DFT results

Y₂Ni₃RhGe₄ (yttrium nickel rhodium germanide) (space group P4̄m2) by r2SCAN -> convex hull distance ΔE_hull 7 meV atom⁻¹, cohesive energy of the solid 5.08 eV/atom, DOS at EF 0.43 per eV per atom, bare electronic specific heat coefficient γ 10.1 mJ/(mol K²), ρ 7.70 g/cm^3
Ac₂VN₃ (actinium vanadium nitride) (space group C2/c) by r2SCAN -> convex hull distance ΔE_hull 0.0 meV atom⁻¹, cohesive energy of the solid 5.69 eV/atom, DOS at EF 0.45 per eV per atom, bare electronic specific heat coefficient γ 6.30 mJ/(mol K²), ρ 9.05 g/cm^3, E_form (SOC) -1.343 eV/atom
Ga₂Sn intermetallic (space group P6₃/mmc) by r2SCAN -> convex hull distance ΔE_hull 212 meV atom⁻¹, cohesive energy of the solid 2.77 eV/atom, DOS at EF 0.41 per eV per atom, bare electronic specific heat coefficient γ 2.85 mJ/(mol K²), ρ 6.78 g/cm^3, E_form (SOC) 0.215 eV/atom
WAl (space group Fd-3m) by r2SCAN -> convex hull distance ΔE_hull 78 meV atom⁻¹, cohesive energy of the solid 5.85 eV/atom, DOS at EF 0.18 per eV per atom, bare electronic specific heat coefficient γ 0.84 mJ/(mol K²), ρ 11.64 g/cm^3, E_form (SOC) -0.051 eV/atom
tetragonal thorium diarsenide (ThAs2) by r2SCAN -> convex hull distance ΔE_hull 14 meV atom⁻¹, cohesive energy of the solid 5.10 eV/atom, DOS at EF 0.30 per eV per atom, bare electronic specific heat coefficient γ 2.10 mJ/(mol K²), ρ 8.73 g/cm^3, E_form (SOC) -1.210 eV/atom
Hf6C3ON2 (space group C2/m) by r2SCAN -> convex hull distance ΔE_hull 38 meV atom⁻¹, cohesive energy of the solid 7.80 eV/atom, DOS at EF 0.22 per eV per atom, bare electronic specific heat coefficient γ 6.2 mJ/(mol K²), ρ 13.17 g/cm^3, E_form (SOC) -1.674 eV/atom
HfAg₅ intermetallic (space group C2/m) by r2SCAN -> convex hull distance ΔE_hull 107 meV atom⁻¹, cohesive energy of the solid 3.38 eV/atom, DOS at EF 0.46 per eV per atom, bare electronic specific heat coefficient γ 6.48 mJ/(mol K²), ρ 11.09 g/cm^3, E_form (SOC) 0.069 eV/atom
NiRh₅Ga₆ intermetallic (space group C2/m) by r2SCAN -> convex hull distance ΔE_hull 27 meV atom⁻¹, cohesive energy of the solid 4.72 eV/atom, DOS at EF 0.29 per eV per atom, bare electronic specific heat coefficient γ 8.3 mJ/(mol K²), ρ 10.29 g/cm^3